We ran DFT (r2SCAN) on CsNaSnTe2 (space group I-4m2) and found that its volume of the unit cell (Z = 2) is 413.8 Å³.

When RuNi₃ (space group Pmmn, No. 59) is calculated with CHGNet 0.3.0 (machine-learned potential), the volume of the unit cell is 92.14 Å³ and the number of formula units Z is 2.

When LaTa2Ir2 (space group I4/mmm) is calculated with MS2, the volume of the unit cell (Z = 2) is 207.8 Å³ and the volume per atom is 20.78 Å³.

We ran BLYP on SrCaPtAu (space group F4̄3m, No. 216) and found that its volume of the unit cell (16 atoms) is 415.4 Å³.

When B2 ZrCo (space group Pm3̄m, No. 221) is calculated with MACE-MPA-0 (a learned potential that was trained on PBE), at its own relaxed structure and not DFT's, the volume of the unit cell (Z = 1) is 32.56 Å³ and the volume per atom is 16.28 Å³.

When MoIr2B4 (space group Immm) is calculated with DFT (PBE), the volume of the unit cell is 135.5 Å³ and the number of formula units Z is 2.

We ran PET-OMat-S (machine-learned potential) on In3AlNAs3 (space group Cm) and found that its volume of the unit cell (16 atoms) is 385.4 Å³.

When NbMoSi (space group Ima2, No. 46) is calculated with DFT (PBEsol), the volume of the unit cell is 181.1 Å³, the number of atoms in the cell is 12 and the volume per atom is 15.09 Å³.

We ran hybrid DFT (HSE06) on HfAl₈ (space group I4/mmm, No. 139) and found that its volume of the unit cell (Z = 2) is 303.7 Å³.

When SrGe₂₆Te₂₇ (space group Fm3̄m, No. 225) is calculated with HSEsol, the volume of the unit cell (Z = 4) is 5625 Å³ and the volume per atom is 26.04 Å³.

When Cd3Se2Te (space group Imm2) is calculated with PET-MAD-S 1.6 (machine-learned potential), the volume of the unit cell (Z = 2) is 370.9 Å³.

We ran DFT (PBEsol) on Sc₃InN₄ (space group C2/m, No. 12) and found that its volume of the unit cell is 183.8 Å³, its number of formula units Z is 2 and its volume per atom is 11.49 Å³.

We ran PET-OMAD-S (machine-learned potential) on SrPt₂As₂ (space group P2₁/c, No. 14) and found that its volume of the unit cell is 392.4 Å³ and its number of atoms in the cell is 20.

When Cs6CdTl6Sn6 (space group R-3) is calculated with DFT (r2SCAN), the volume of the unit cell (hexagonal axes, 57 atoms) is 2381 Å³ and the volume per atom is 41.78 Å³.

When HfCoPdSi₂ (space group I4̄m2, No. 119) is calculated with MACE-MPA-0 (machine-learned potential), the volume of the unit cell is 145.4 Å³ and the number of formula units Z is 2.

When SnPb14Si (space group R3m) is calculated with DFT (r2SCAN), the volume of the unit cell (hexagonal axes) is 1923 Å³, the number of formula units Z is 3 and the volume per atom is 40.06 Å³.

We ran DFT (LDA) on InAl₂B₂As₅ (space group R3m, No. 160) and found that its volume of the unit cell (hexagonal axes) is 587.5 Å³ and its number of atoms in the cell is 30.

We ran DFT (PBE) on Pd₈Al (space group I4/mmm, No. 139) and found that its volume of the unit cell is 271.8 Å³, its number of formula units Z is 2 and its volume per atom is 15.10 Å³.

When CaLaGa3 (space group Cmcm) is calculated with DFT (r2SCAN), the volume of the unit cell is 498.4 Å³, the number of atoms in the cell is 20 and the volume per atom is 24.92 Å³.

When Tl₂Co₃Br₈ (space group C2/m, No. 12) is calculated with r²SCAN+U+rVV10, the volume of the unit cell (26 atoms) is 770.9 Å³ and the volume per atom is 29.65 Å³.

When KAgWCl₆ (space group F4̄3m, No. 216) is calculated with SevenNet-0 (machine-learned potential), the volume of the unit cell (Z = 4) is 950.6 Å³.

We ran DFT (PBEsol) on ZrNbCN (space group Pmma, No. 51) and found that its volume of the unit cell is 91.23 Å³ and its number of formula units Z is 2.

We ran DFT (PBEsol) on Cd₄SnS₃Te₂ (space group R3m, No. 160) and found that its volume of the unit cell (hexagonal axes, 30 atoms) is 696.0 Å³ and its volume per atom is 23.20 Å³.

When K₅CuBi₂ (space group R3̄m, No. 166) is calculated with DFT (r2SCAN), the volume of the unit cell (hexagonal axes) is 901.5 Å³ and the number of formula units Z is 3.